## NbW2MoS8 in P-6m2
GFN1-xTB (tight binding) results
remark: doubtful: it relaxed to a cell whose proportions differ from the given one's by over 8%
unit cell volume: 204.2 Å³
number of atoms in the cell: 12

## In₄K in I4/mmm
HSEsol results
unit cell volume: 288.2 Å³
number of formula units Z: 2

## LiSbTe₂ in C2/m
DFT-LDA results
unit cell volume (Z = 2): 217.9 Å³
volume per atom: 27.24 Å³

## CN in Pnnm
MACE-MPA-0 (machine-learned potential) results
unit cell volume: 50.27 Å³
number of formula units Z: 4

## La₃Ca₂Ge₅ in Pnma
r2SCAN meta-GGA results
unit cell volume: 1042 Å³
number of formula units Z: 4

## AmCl₃ (americium trichloride) in P6₃/m
r2SCAN meta-GGA results
unit cell volume (Z = 2): 201.2 Å³

## AlNi2Cu5 in C2/m
EAM (force field) results
unit cell volume (16 atoms): 194.2 Å³
volume per atom: 12.14 Å³

## AlScRb₂F₄Cl₄ in I4/mmm
DFT (PBEsol) results
unit cell volume (Z = 2): 498.2 Å³

## Y₂O₂(CO₃) (yttrium dioxycarbonate) in Cmcm
r2SCAN meta-GGA results
unit cell volume (32 atoms): 387.8 Å³

## Rb2NpO2Cl4 in C2/m
r2SCAN+rVV10 results
unit cell volume (Z = 2): 458.8 Å³

## TaNb4CN4 in P3m1
DFT (PBE) results
unit cell volume (Z = 1): 110.5 Å³

## alpha-Sn in Fd-3m
GFN1-xTB (tight binding) results
unit cell volume: 275.5 Å³
number of atoms in the cell: 8